{"formula": "alpha-CaF2", "case": "La substituting for Ca neighboring O substituting for F", "xc": "hybrid DFT (HSE06)", "remark": "the host may rearrange around La_Ca–O_F(-2)", "transition level above valence band (0/-2) [eV]": 9.27, "transition level below conduction band (0/-2) [eV]": 0.18}
{"formula": "orthorhombic CdCu2GeSe4", "case": "N substituting for Se, site 2a at 0 0.7 0.36", "xc": "DD-RSH-CAM", "transition level above valence band (0/-1) [eV]": 0.87, "transition level below conduction band (0/-1) [eV]": 0.48}
{"formula": "alpha-quartz SiO2", "sg": "P3221", "case": "F on O's site next to interstitial H", "xc": "PBE0", "transition level above valence band (+2/0) [eV]": 3.37, "transition level above valence band (0/-2) [eV]": 7.67}
{"formula": "antiperovskite SnCa3O", "case": "Er substituting for Ca", "xc": "hybrid DFT (HSE06)", "remark": "4f levels left out", "transition level above valence band (+1/0) [eV]": 0.37, "transition level below conduction band (+1/0) [eV]": 0.00}
{"formula": "NbAu3Te4", "sg": "P-43m, #215", "case": "Nb vacancy", "xc": "r2SCAN+rVV10 with HSE06 band edges", "remark": "further charges may be stable", "transition level above valence band (-3/-4) [eV]": 1.18, "transition level below conduction band (-3/-4) [eV]": 0.40, "transition level above valence band (-4/-5) [eV]": 1.20, "transition level below conduction band (-4/-5) [eV]": 0.38}
{"formula": "MoWSe4", "sg": "P-6m2, #187", "case": "W vacancy", "xc": "r2SCAN+rVV10 with HSE06 band edges", "transition level above valence band (0/-1) [eV]": 0.58, "transition level below conduction band (0/-1) [eV]": 0.84, "transition level above valence band (-1/-2) [eV]": 1.02, "transition level below conduction band (-1/-2) [eV]": 0.40}
{"formula": "SrB2S4", "sg": "P21/c, #14", "case": "S-on-B antisite, site 4e at 0.27 0.73 0.82", "xc": "hybrid DFT (HSE06)", "remark": "further charges may be stable", "transition level above valence band (+3/+2) [eV]": 0.33, "transition level below conduction band (+3/+2) [eV]": 3.49, "transition level above valence band (+2/+1) [eV]": 0.66, "transition level below conduction band (+2/+1) [eV]": 3.16, "transition level above valence band (+1/0) [eV]": 0.85, "transition level below conduction band (+1/0) [eV]": 2.98}
{"formula": "3R β-CuSCN", "sg": "R3m, #160", "case": "Mg substituting for Cu", "xc": "r2SCAN with HSE06 band edges", "remark": "further charges may be stable", "transition level above valence band (+1/-1) [eV]": 1.32, "transition level below conduction band (+1/-1) [eV]": 2.10}
{"formula": "Ba2TeSe2", "sg": "I4/mmm, #139", "case": "O substituting for Se", "xc": "r2SCAN+rVV10 with HSE06 band edges", "remark": "further charges may be stable", "transition level above valence band (+1/0) [eV]": 0.01, "transition level below conduction band (+1/0) [eV]": 1.96}
{"formula": "A-type La2O3", "case": "Pt substituting for La", "xc": "r2SCAN with HSE06 band edges", "remark": "further charges may be stable", "transition level above valence band (+3/+2) [eV]": 0.67, "transition level below conduction band (+3/+2) [eV]": 4.62, "transition level above valence band (+2/+1) [eV]": 1.03, "transition level below conduction band (+2/+1) [eV]": 4.25, "transition level above valence band (+1/-1) [eV]": 1.82, "transition level below conduction band (+1/-1) [eV]": 3.47}
{"formula": "half-Heusler CoTiSb", "sg": "F-43m, #216", "case": "Ti vacancy", "xc": "r2SCAN with HSE06 band edges", "transition level above valence band (-1/-3) [eV]": 0.95, "transition level below conduction band (-1/-3) [eV]": 0.46, "transition level above valence band (-3/-4) [eV]": 1.03, "transition level below conduction band (-3/-4) [eV]": 0.38}
{"formula": "Cu2GaAlTe4", "sg": "I-4", "case": "F on Te's site", "xc": "r2SCAN+rVV10 with HSE06 band edges", "transition level above valence band (+1/0) [eV]": 0.62, "transition level below conduction band (+1/0) [eV]": 0.97, "transition level above valence band (0/-1) [eV]": 0.66, "transition level below conduction band (0/-1) [eV]": 0.92}
{"formula": "ThNBr", "sg": "P4/nmm, #129", "case": "Nb substituting for Th", "xc": "r2SCAN+rVV10 with HSE06 band edges", "transition level above valence band (+1/0) [eV]": 1.83, "transition level below conduction band (+1/0) [eV]": 1.79, "transition level above valence band (0/-1) [eV]": 3.33, "transition level below conduction band (0/-1) [eV]": 0.29}
{"formula": "NdI3O9", "sg": "P21/c, #14", "case": "Ca substituting for Nd", "xc": "hybrid DFT (HSE06)", "remark": "4f levels left out", "transition level above valence band (+1/-1) [eV]": 1.03, "transition level below conduction band (+1/-1) [eV]": 3.88}
{"formula": "CaYCuTeSe2", "sg": "Cmcm", "case": "N on Se's site", "xc": "hybrid DFT (HSE06)", "transition level above valence band (0/-1) [eV]": 0.03, "transition level below conduction band (0/-1) [eV]": 1.44}
{"formula": "chalcopyrite AlCuSe2", "sg": "I-42d, #122", "case": "Cu vacancy", "xc": "r2SCAN with HSE06 band edges", "transition level above valence band (0/-1) [eV]": 0.11, "transition level below conduction band (0/-1) [eV]": 2.17}
{"formula": "Cu2BeSiS4", "sg": "I-42m", "case": "S vacancy", "xc": "hybrid DFT (HSE06)", "transition level above valence band (0/-1) [eV]": 1.81, "transition level below conduction band (0/-1) [eV]": 0.90, "transition level above valence band (-1/-2) [eV]": 2.04, "transition level below conduction band (-1/-2) [eV]": 0.67}
{"formula": "WSr3N4", "sg": "Pmn21, #31", "case": "Nb substituting for W", "xc": "r2SCAN with HSE06 band edges", "transition level above valence band (0/-1) [eV]": 0.83, "transition level below conduction band (0/-1) [eV]": 2.29}
{"formula": "Al0.4O0.6 glass", "case": "La substituting for Al, mean over sites", "xc": "DFT (r2SCAN)", "remark": "the same calculation in HSE06 failed its lab check; a learned potential made the glass", "transition level above valence band (+1/0) [eV]": -0.17, "transition level above valence band (0/-1) [eV]": 4.62}
{"formula": "beta-Si3N4", "case": "B substituting for Si neighboring Hf substituting for Si", "xc": "DFT (r2SCAN)", "transition level above valence band (0/-1) [eV]": 0.43}
{"formula": "Ba6Sc2Al4O15", "sg": "P2/c", "case": "Ba on Sc's site", "xc": "r2SCAN with HSE06 band edges", "remark": "further charges may be stable", "transition level above valence band (+1/-1) [eV]": 0.11, "transition level below conduction band (+1/-1) [eV]": 5.26}
{"formula": "Y2C3N6", "sg": "R-3c, #167", "case": "La substituting for Y", "xc": "DD-RSH-CAM", "transition level above valence band (0/-2) [eV]": 5.86, "transition level below conduction band (0/-2) [eV]": 0.88}
{"formula": "zinc-blende GeSi", "case": "F interstitial", "xc": "r2SCAN with HSE06 band edges", "transition level above valence band (+1/-1) [eV]": 0.41, "transition level below conduction band (+1/-1) [eV]": 0.69}
{"formula": "AlGaSr2Se5", "sg": "Cmc21, #36", "case": "N substituting for Se, site 4a at 0 0.31 0.29", "xc": "hybrid DFT (HSE06)", "transition level above valence band (+2/+1) [eV]": 0.02, "transition level below conduction band (+2/+1) [eV]": 2.25, "transition level above valence band (+1/0) [eV]": 0.88, "transition level below conduction band (+1/0) [eV]": 1.38, "transition level above valence band (0/-1) [eV]": 0.93, "transition level below conduction band (0/-1) [eV]": 1.33}